| Formula | Space group | System | Functional | S binding energy (one added atom) [eV] | Relaxation volume of one S interstitial [Å3] | Total magnetic moment of the cell with one extra S atom relative to the pristine cell [μB] |
|---|---|---|---|---|---|---|
| monoclinic Ti₅VC₅ | C2/m | interstitial sulfur atom | r2SCAN | 1.58 | 10.0 | 0.00 |